First-principles data

1. Y1 Zn2 (#74): anisotropic Eliashberg theory in PBEsol superconducting temperature by anisotropic Eliashberg theory 0.5 K
2. As2 Pd2 Ra1 (#123): anisotropic Eliashberg theory in PBEsol superconducting temperature by anisotropic Eliashberg theory 0.3 K
3. Te1 Y1 (#129): anisotropic Eliashberg theory in PBEsol superconducting temperature by anisotropic Eliashberg theory 0.5 K [measured: Te1 Y1 (Fm-3m): superconducting temperature 1.02 K]
4. Sc2 Tc1 (#139): anisotropic Eliashberg theory in PBEsol superconducting temperature by anisotropic Eliashberg theory 5.6 K